Simulation summary

Cu$_2$Ge in P4/nmm by GGA-PBEsol (remark: without LO-TO splitting) → highest zone-center phonon frequency 226 cm⁻¹
AlB2-type titanium diboride in P6/mmm, ε$_{biax}$ = +1% in the (0001) plane by r²SCAN (remark: without LO-TO splitting) → highest zone-center phonon frequency 849 cm⁻¹